Simulation summary

PET-MAD-S 1.6 (machine-learned potential) predicts that D023 Pd₃In (+1% (100) biaxial strain) has a V/N of 16.1 Å³ per atom.

BEEF-vdW predicts that Ti₂WCr₃ [P4/mmm] has a V/N of 14.0 Å³ per atom.